r2SCAN+rVV10 gives triclinic C14H24N6O12S2Zn (No. 2) a mean Bader atomic volume of nitrogen of 13.3 Å³, a mean Bader atomic volume of hydrogen of 4.1 Å³, a mean Bader atomic volume of zinc of 8.9 Å³, a mean Bader atomic volume of carbon of 7.3 Å³, a mean Bader atomic volume of oxygen of 16.0 Å³ and a mean Bader atomic volume of sulfur of 15.1 Å³. r2SCAN and r2SCAN+rVV10 predicts that orthorhombic BaAg2HfSe4 (No. 23) (remark: signs depend on the cell's orientation) has an electro-optic tensor element r52 of -5.30 pm/V, an electro-optic tensor element r41 of -4.59 pm/V and an electro-optic tensor element r63 of -4.47 pm/V. DFT-r2SCAN gives orthorhombic Sn2GeSiO8 (No. 35) a unit-cell edge length a of 6.389 Å, a lattice parameter b of 6.405 Å, a c lattice constant of 5.997 Å, a D_calc of 6.308 g/cm³ and an average nearest-neighbor distance ⟨d_NN⟩ of 1.868 Å. DFT-r2SCAN predicts that orthorhombic BaAuPuS3 (No. 63) has a Pu 5f-band center vs. VBM (occupied states) of -0.95 eV, a S 3p orbital occupancy per atom of 4.8 and a S 3p-band center vs. VBM (occupied states) of -3.52 eV. r2SCAN shifted to the HSE06 gap gives RbTlBe2F8 (C2/m) a n (E ∥ b, λ = 589 nm) of 1.43, a refractive index at 589 nm for light polarized along a of 1.43 and a refractive index n for 589 nm light polarised normal to (001) of 1.45. DFT-r2SCAN gives cubic Ta6NiRu (No. 200) a volume-normalized absorption cross section of a small nanosphere in water (400–700 nm) of 9.4 μm²/μm³ and a volume-normalized absorption cross section of a small nanosphere in water (700–1350 nm) of 2.7 μm²/μm³. r2SCAN+rVV10 gives BaZnOTe (P3m1) an average electron effective mass of 0.22 mₑ. DFT-r2SCAN predicts that B2 MnHg(221) (remark: perhaps lowered by a distortion) has a surface energy of 0.92 J/m2. DFT-HSE06 predicts that triclinic Cs2Fe2O(PO4)2 (No. 2) has a theoretical direct gap E_g^dir of 4.35 eV. r2SCAN+U gives monoclinic CdMnV2O7 (No. 5) an average electron effective mass of 3.30 mₑ. r2SCAN+rVV10 with HSE06 band edges predicts that Na_{Ga} in hexagonal K6Na3GaSb4 (No. 194) has a 300 K emission peak width (FWHM) for capture of a CBM electron by the 0 charge state of 0.25 eV. PBE0 predicts that the B_{Si}-O_{i} complex in β-trisilicon tetranitride (remark: B_Si–O_i(+1) can rearrange into a lower defect; B_Si–O_i(0) can rearrange into a lower defect; B_Si–O_i can rearrange into a lower defect) has an E(+/0) - E_VBM of 0.74 eV. r2SCAN+rVV10 gives RbCaSnCl5 (C2/c) a main component V_zz of the EFG tensor at Rb of 3.30 ×10²¹ V/m², an EFG asymmetry (Rb) of 0.58, a Rb NQCC (absolute value) of 10.6 MHz, a Rb NQR frequency ν_NQR (highest line) of 5.61 MHz, a main component V_zz of the EFG tensor at Ca of 1.64 ×10²¹ V/m² and an EFG asymmetry (Ca) of 0.83. SOGGA11-X predicts that hexagonal ordered GaSe0.75S0.25 (No. 186) has a theoretical E_g of 3.61 eV. M05-2X gives monoclinic Ba6S5Te (No. 12) a theoretical E_g of 4.90 eV. r2SCAN+U gives rhombohedral K2NaVF6 (No. 166) a mean Bader effective charge Q_B of K of 0.90 e, a mean Bader effective charge Q_B of Na of 0.90 e, a mean Bader effective charge Q_B of V of 2.11 e and a mean Bader effective charge Q_B of F of -0.80 e. DFT-r2SCAN predicts that tetragonal Li4NiCuGa2 (No. 115) has a Ni 3d orbital occupancy per atom of 8.9, an occupied Ni 3d band center relative to the Fermi level of -1.60 eV, a Cu 3d orbital occupancy per atom of 9.8, an occupied Cu 3d band center relative to the Fermi level of -3.09 eV, a Ga 4s orbital occupancy per atom of 1.4 and an occupied Ga 4s band center relative to the Fermi level of -6.46 eV. DFT-r2SCAN predicts that trigonal NaCmF4 (No. 143) has a d_NN(Na–F) of 2.30 Å and a shortest Cm–F bond length of 2.36 Å. DFT-r2SCAN gives cubic Pb2Si3O6(TeO3)2 (No. 198) an atomic volume of 14.2 A^3/atom. r2SCAN+U predicts that Ca2AgCoF8 (Cmmm) has a mean Bader atomic volume of silver of 18.3 Å³, a mean Bader atomic volume of calcium of 11.9 Å³, a mean Bader atomic volume of cobalt of 8.1 Å³ and a mean Bader atomic volume of fluorine of 15.5 Å³. DFT-r2SCAN predicts that a crystalline Mo3Ni electrode on a-Al2O3 (remark: a learned potential made the glass; this method failed its lab check) has an effective work function of the metal on the dielectric of 4.104 eV. DFT-r2SCAN gives cubic Co3MnSe4 (No. 215) a bulk-to-shear modulus ratio of 1.35, a speed of sound (longitudinal) of 3.47 km/s, a transverse sound velocity of 2.12 km/s, an average elastic wave velocity v_m of 2.34 km/s, a θ_D of 251 K and a κ_min of 0.56 W/m·K. r2SCAN with spin–orbit coupling predicts that electrons in alpha-PtO2 (P-3m1) has a thermoelectric power (TEP) at 300 K with doping of 1e+18 per cubic centimetre of -652 uV/K, a thermoelectric power (TEP) at 300 K with doping of 1e+19 per cubic centimetre of -454 uV/K, a thermoelectric power (TEP) at 300 K with doping of 1e+20 per cubic centimetre of -260 uV/K and a thermoelectric power (TEP) at 300 K with doping of 1e+21 per cubic centimetre of -102 uV/K. MEAM (force field) predicts that orthorhombic CrNi3 (No. 47) (+0.5% isotropic strain within the (001) plane) has a strain-induced change in total energy of 0.608 meV per atom and a half-trace of the in-plane stress tensor (compression negative) of 1.716 GPa.